We ran PBE on Sn₂SbAs (P4/mmm, tetragonal) (remark: doubtful) and found that its density of states within about 0.4 eV of the Fermi level is 0.445 states/eV per atom.
When NaZn4Al (P-6m2) is calculated with r2SCAN, the energy of formation is 0.0 eV/atom.
We ran r2SCAN on TiLi₄O₄ (Cmcm, orthorhombic) and found that its density is 2.61 g/cm³, its energy above competing phases is -5 meV/atom and its cohesive energy is 5.07 eV/atom.
When Li2S (Pnma) is calculated with r²SCAN+D4, the density is 1.79 g/cm³ and the energy above competing phases is 58 meV/atom. In the lab, Li2S (fluorite, Fm-3m) shows a density of 1.63 g/cm³ (X-ray).
We ran r2SCAN on CuAl (P-6m2, hexagonal) and found that its energy of formation is -0.1 eV/atom. In the lab, CuAl (C2/m) shows a formation enthalpy of -9.8 kcal/mol (298 K).
When orthorhombic CoOHF is calculated with r²SCAN+U+rVV10, the density is 4.26 g/cm³ and the energy above competing phases is -10 meV/atom.
We ran r²SCAN+U on CrCuF₆ (P222₁, orthorhombic) and found that its density is 4.51 g/cm³ and its energy above competing phases is 31 meV/atom.
We ran HSE06 on ScLiCs₂Br₆ (R-3m, rhombohedral) and found that its calculated least direct gap is 4.45 eV.